griceite (LiF) by BLYP => ε(0) 12.6 [measured: static permittivity = 9.27 (NaCl structure)]
Al2TiO5 in No. 15 by r²SCAN => ε(0) 40.9